Simulation summary

Calculations on Ba on Hf's site next to Ba on Hf's site in monoclinic HfO2 (space group P21/c) with r²SCAN (remark: a lower state of Ba_Hf–Ba_Hf(+1) may be missing; the host may rearrange around Ba_Hf(+1); a lower state of Ba_Hf(+1) may be missing; the host may rearrange around Ba_Hf(0)) yield an E_bind (Ba_{Hf} (q = 0) + Ba_{Hf} (q = +1) → (Ba_{Hf}–Ba_{Hf}) (q = +1), energy released on pairing) of 1.85 eV.